First-principles data

Calculations on hexagonal strontium nickelate (+1.6% equibiaxial strain in (11-20)) with HSE06 (remark: doubtful) yield an electron effective mass m* of 1.29 mₑ.
Calculations on BaSrHf3S8 (Cm, no. 8) with LDA (remark: doubtful) yield an electron effective mass m* of 0.64 mₑ.
With r2SCAN+rVV10, we obtain for Fr2AgBr5 (I4mm, no. 107) an electron effective mass m* of 4.30 mₑ.
With r2SCAN+rVV10, we obtain for Ge2SiSe6 (C2/c, no. 15) an electron effective mass m* of 0.61 mₑ.
Calculations on K2AgNbS4 (Fddd) with r2SCAN+rVV10 yield an electron effective mass m* of 2.60 mₑ.
Calculations on K3WBr2Cl6 (C2/m, no. 12) with r2SCAN+U+rVV10 yield an electron effective mass m* of 12.00 mₑ.
With r2SCAN+rVV10, we obtain for K2CaMgBr6 (P21/c, no. 14) an electron effective mass m* of 0.35 mₑ.
With rVV10, we obtain for Ge2H8N2 (P21/c) (at 2 GPa) an electron effective mass m* of 0.63 mₑ.
With BEEF-vdW, we obtain for Ca2Zn2SeS3 (C2) an electron effective mass m* of 0.28 mₑ.
Calculations on KNaPH (P3m1) (+3% uniaxial strain along [11-20], other dimensions held) with HSEsol yield an electron effective mass m* of 0.27 mₑ.
With PBEsol, we obtain for Na2SnTeO6 (R-3) an electron effective mass m* of 0.53 mₑ.
Calculations on Zn3PI3 (Pm, no. 6) with r2SCAN+rVV10 yield an electron effective mass m* of 0.21 mₑ.
Calculations on Al(SeH)Se (Pma2, no. 28) with r2SCAN+rVV10 yield an electron effective mass m* of 0.80 mₑ.
Calculations on PbBiIO6 (P312) with r2SCAN yield an electron effective mass m* of 0.60 mₑ.
Calculations on chromium antimonate (P21/c, no. 14) with r2SCAN+U yield an electron effective mass m* of 0.56 mₑ.
Calculations on Tl3Y2PuSe6 (C2/m, no. 12) with r2SCAN+rVV10 yield an electron effective mass m* of 12.00 mₑ.
With r2SCAN, we obtain for Sr2AlSbO6 (Fm-3m) an electron effective mass m* of 0.34 mₑ.
With r2SCAN, we obtain for Ag4Ge2S4TeSe (Cm, no. 8) (+2% equibiaxial strain in (001)) an electron effective mass m* of 0.14 mₑ.
Calculations on La2PrNdO4Se3 (Amm2, no. 38) with r2SCAN yield an electron effective mass m* of 0.30 mₑ.
Calculations on Sr4SnS5 (I4/mmm, no. 139) with WC yield an electron effective mass m* of 0.17 mₑ.
Calculations on InCrO4 (Cmcm, no. 63) with r2SCAN+U yield an electron effective mass m* of 5.60 mₑ.
With r2SCAN+rVV10, we obtain for C15H14CuIN6O2 (P-1, no. 2) an electron effective mass m* of 9.60 mₑ.
Calculations on TlHSe (Pm) with rev-vdW-DF2 yield an electron effective mass m* of 0.36 mₑ.
Calculations on ZrVO4 (P2/c, no. 13) with r2SCAN+U yield an electron effective mass m* of 7.90 mₑ.
Calculations on Ca2Zn4S5Te (P3, no. 143) with r2SCAN yield an electron effective mass m* of 0.20 mₑ.
With mBEEF, we obtain for Sr3Lu4O9 (R3, no. 146) an electron effective mass m* of 0.43 mₑ.
With r2SCAN, we obtain for MnTiS3 (R-3, no. 148) an electron effective mass m* of 1.90 mₑ.
With MS0, we obtain for CsRbNiC2 (P-6m2) an electron effective mass m* of 0.35 mₑ.
With MS2, we obtain for TiAuGa (F-43m, no. 216) an electron effective mass m* of 0.66 mₑ.
With PBEsol, we obtain for FrAgSnCl2F4 (C2) (+1.6% biaxial strain in the (001) plane) an electron effective mass m* of 0.62 mₑ.
Calculations on Rb2VF4 (I4/mmm) with WC yield an electron effective mass m* of 0.49 mₑ.
Calculations on HgPuSnCl6 (P312) with r2SCAN+rVV10 yield an electron effective mass m* of 3.00 mₑ.